Q: What does PET-MAD-S 1.6 (machine-learned potential) give for Rb2InBiBr6 (R3)?
A: The conventional cell volume (hexagonal axes) is 1192 Å³ and the number of formula units Z is 3.

Q: What does DFT (r2SCAN) give for Al4N2PAs (Amm2)?
A: The conventional cell volume is 242.7 Å³ and the number of formula units Z is 2.

Task: estimate the SevenNet-l3i5 (machine-learned potential) result for shandite-type In2Ni3S2.
Answer: conventional cell volume (hexagonal axes) 345.7 Å³ and number of formula units Z 3

Task: estimate the r2SCAN+U result for Cl6FeLiMn (No. 5).
Answer: conventional cell volume 744.1 Å³ and number of formula units Z 4

Q: What does N12 give for Al7Hg2InSb8Te2 (No. 6)?
A: The conventional cell volume is 607.0 Å³ and the number of formula units Z is 1.

Task: estimate the DFT (r2SCAN) result for BCo3Fe3Ga2 (No. 189).
Answer: conventional cell volume (Z = 1) 101.4 Å³ and volume per atom 11.27 Å³

Q: What does DFT (r2SCAN) give for BaTeS3 (Pnma)?
A: The conventional cell volume is 581.8 Å³ and the number of atoms in the cell is 20.

Task: estimate the DFT (PBE) result for C2NbSc (No. 123).
Answer: conventional cell volume 46.52 Å³, number of atoms in the cell 4 and volume per atom 11.63 Å³

Q: What does DFT (PBEsol) give for Bi5GeS4 (No. 87)?
A: The conventional cell volume is 506.4 Å³ and the number of formula units Z is 2.

Q: What does DFT (r2SCAN) give for LiBi9Si6O26 (P3)?
A: The conventional cell volume is 575.8 Å³ and the number of atoms in the cell is 42.

Q: What does DFT (PBEsol) give for MnNiSe2 (No. 166) (remark: doubtful)?
A: The conventional cell volume (hexagonal axes, 12 atoms) is 196.7 Å³.

Task: estimate the DFT (PBE) result for Li2TiO3 (Immm).
Answer: conventional cell volume 105.9 Å³, number of formula units Z 2 and volume per atom 8.827 Å³

Q: What does r2SCAN+rVV10 give for ThGeOTe2 (P4/nmm)?
A: The conventional cell volume is 244.9 Å³ and the number of atoms in the cell is 10.

Task: estimate the DFT (r2SCAN) result for Cd5Se2Te3 (No. 160).
Answer: conventional cell volume (hexagonal axes, 30 atoms) 978.0 Å³ and volume per atom 32.60 Å³

Q: What does r2SCAN+rVV10 give for HfSn3S4Se4 (Pm)?
A: The conventional cell volume is 297.0 Å³ and the number of atoms in the cell is 12.

Q: What does hybrid DFT (HSE06) give for As3In4N (No. 156)?
A: The conventional cell volume is 199.8 Å³ and the number of atoms in the cell is 8.

Q: What does DFT (r2SCAN) give for barium borate (No. 19)?
A: The conventional cell volume (28 atoms) is 384.2 Å³ and the volume per atom is 13.72 Å³.

Q: What does DFT (PBEsol) give for magnesium boron nitride (No. 123)?
A: The conventional cell volume (7 atoms) is 74.65 Å³ and the volume per atom is 10.66 Å³.

Task: estimate the DFT (PBE) result for Ba3GeO5 (No. 140).
Answer: conventional cell volume (36 atoms) 659.7 Å³

Task: estimate the HSE12 result for Cu2Ga2Sn (No. 164).
Answer: conventional cell volume (Z = 1) 88.57 Å³

Q: What does PW91 give for ZnTlInO4 (R3m)?
A: The conventional cell volume (hexagonal axes, Z = 3) is 300.4 Å³.

Q: What does r2SCAN+rVV10 give for K2PtCl6-type Cl6Cs2Rh?
A: The conventional cell volume (Z = 4) is 1031 Å³ and the volume per atom is 28.63 Å³.

Q: What does DFT (r2SCAN) give for Au2GeSrTe4 (No. 23) (remark: doubtful: it relaxed to a cell whose proportions differ from the given one's by over 8%)?
A: The conventional cell volume is 524.7 Å³ and the number of atoms in the cell is 16.

Q: What does r2SCAN+D3(BJ) give for body-centered cubic elemental silver?
A: The conventional cell volume (2 atoms) is 34.03 Å³.